Computed values

At the PBEsol level, tetragonal ordered Nb0.5Ta0.5Al (I4/mmm, tetragonal) shows a resistivity times mean free path, ρλ (in the basal plane) of 14.79 10⁻¹⁶ Ω m² and a resistivity times mean free path, ρλ (along c) of 8.403 10⁻¹⁶ Ω m².
According to r2SCAN, Hf2TiCN2 (P3m1) has a resistivity times mean free path, ρλ (in the basal plane) of 8.959 10⁻¹⁶ Ω m², a resistivity times mean free path, ρλ (along c) of 14.29 10⁻¹⁶ Ω m², a Poisson's ratio (Hill average) of 0.215, a longitudinal speed of sound in a polycrystal of 6.747 km/s, a transverse speed of sound in a polycrystal of 4.066 km/s and an elastic Debye temperature of 597.6 K.